Calculated properties

Formula, Space group, Theory, Elastic constant C44 [GPa], Poisson's ratio (Hill average), Longitudinal speed of sound in a polycrystal [km/s], Transverse speed of sound in a polycrystal [km/s], Elastic Debye temperature [K]
WPd3, "P6_3/mmc, hexagonal", PET-OMat-S (machine-learned potential), 62.99, 0.344, 4.879, 2.381, 321.6
BaCo2C2, "I4/mmm, tetragonal", PET-OMat-S (machine-learned potential), 52.88, 0.219, 5.755, 3.452, 475.2